Compound	Space group	Method	Stiffness coefficient c<sub>11</sub> [GPa]	Stiffness coefficient c<sub>12</sub> [GPa]	Stiffness coefficient c<sub>13</sub> [GPa]	Stiffness coefficient c<sub>33</sub> [GPa]	Stiffness coefficient c<sub>44</sub> [GPa]	Stiffness coefficient c<sub>66</sub> [GPa]
Y<sub>2</sub>Pd<sub>5</sub>Au	#139	r2SCAN meta-GGA	231	79.4	105	206	73.3	52.1